First-principles data

We ran r2SCAN+rVV10 on Cs2P3Se6 [P2_1/c] and found that its energy above the convex hull is 0.0 meV/atom, its E_coh is 3.21 eV atom⁻¹ and its density ρ is 3.95 g/cm³.